{"formula": "CuAu7", "sg": "Fm-3m", "xc": "r2SCAN", "volume of the conventional unit cell (Z = 4) [Å³]": 540.5}
{"formula": "CdO", "sg": "P63mc", "xc": "PBEsol", "unit cell volume (8 atoms) [Å³]": 128.9, "volume per atom [Å³]": 16.12}
{"formula": "rutile VO2", "xc": "PBE", "volume of the unit cell (6 atoms) [Å³]": 60.36}
{"formula": "PtCo2NiIrAl5", "sg": "Cm", "xc": "PBEsol", "unit cell volume (40 atoms) [Å³]": 499.2}
{"formula": "AgAlO2", "sg": "P63/mmc", "xc": "HSE06", "conventional cell volume (Z = 2) [Å³]": 88.30}
{"formula": "LiInSeS", "sg": "I212121", "xc": "PBEsol", "unit-cell volume (Z = 4) [Å³]": 384.0, "volume per atom [Å³]": 24.00}
{"formula": "Al4GaAsSb4", "sg": "Cm", "xc": "r2SCAN", "volume of the conventional unit cell [Å³]": 561.3, "number of formula units Z": 2, "volume per atom [Å³]": 28.06}
{"formula": "Ca9Re10O40", "sg": "I-4", "xc": "r2SCAN", "cell volume V (Z = 2) [Å³]": 1571, "volume per atom [Å³]": 13.31}
{"formula": "GaAlN2", "sg": "P4/mmm", "xc": "PET-OMAD-S (machine-learned potential)", "cell volume V [Å³]": 35.51, "number of formula units Z": 1}
{"formula": "KSeO4", "sg": "P-1", "xc": "HSE06", "unit cell volume (Z = 2) [Å³]": 219.1}
{"formula": "PbGeSi2O8", "sg": "Immm", "xc": "PET-OMat-S (machine-learned potential)", "unit cell volume [Å³]": 240.6, "number of atoms in the cell": 24}
{"formula": "3R-CaGe2", "sg": "R-3m", "xc": "r2SCAN", "unit cell volume (hexagonal axes, Z = 3) [Å³]": 215.7}